[r²SCAN] Cs4RbCd3F12 in Im-3m: quadrupole asymmetry parameter for cadmium = 0.00
[r²SCAN] tetragonal Ti3Co2Au in No. 123: quadrupole asymmetry parameter for cobalt = 0.00